## orthorhombic terbium orthochromite
r2SCAN+U results
mean Tb on-site force constant: 230 N/m
mean Cr on-site force constant: 378 N/m
mean O on-site force constant: 210 N/m

## zircon-type thulium(III) phosphate
r²SCAN results
mean Tm on-site force constant: 267 N/m
mean P on-site force constant: 1021 N/m
mean O on-site force constant: 351 N/m

## perovskite calcium zirconium sulfide (#62)
r²SCAN results
mean Ca on-site force constant: 66 N/m
mean Zr on-site force constant: 163 N/m
mean S on-site force constant: 108 N/m

## Cs3 Fe2 S4 (#62)
r2SCAN+rVV10 results
mean Cs on-site force constant: 34 N/m
mean Fe on-site force constant: 164 N/m
mean S on-site force constant: 103 N/m

## orthorhombic bismuth orthotantalate
r²SCAN results
mean Bi on-site force constant: 221 N/m
mean Ta on-site force constant: 482 N/m
mean O on-site force constant: 209 N/m

## Li3AlF6 (Pna21)
r²SCAN results
mean Li on-site force constant: 62 N/m
mean Al on-site force constant: 409 N/m
mean F on-site force constant: 141 N/m

## Al2 Ge2 Sr3 (#71)
r²SCAN results
mean Sr on-site force constant: 59 N/m
mean Al on-site force constant: 106 N/m
mean Ge on-site force constant: 84 N/m

## chalcophanite (ZnMn3O7·3H2O)
r2SCAN+U+rVV10 results
mean Zn on-site force constant: 135 N/m
mean Mn on-site force constant: 484 N/m
mean O on-site force constant: 346 N/m
mean H on-site force constant: 269 N/m

## Cr1 Ni1 O5 P1 (#15)
r2SCAN+U results
mean Ni on-site force constant: 210 N/m
mean Cr on-site force constant: 373 N/m
mean P on-site force constant: 1004 N/m
mean O on-site force constant: 340 N/m

## La2TeS2 (Immm)
r2SCAN+rVV10 results
mean La on-site force constant: 121 N/m
mean Te on-site force constant: 65 N/m
mean S on-site force constant: 93 N/m

## Cr2 Ga1 V1 (#40)
r²SCAN results
mean V on-site force constant: 139 N/m
mean Cr on-site force constant: 128 N/m
mean Ga on-site force constant: 151 N/m

## Mg3 Mo1 N4 (#31)
r²SCAN results
mean Mg on-site force constant: 163 N/m
mean Mo on-site force constant: 739 N/m
mean N on-site force constant: 276 N/m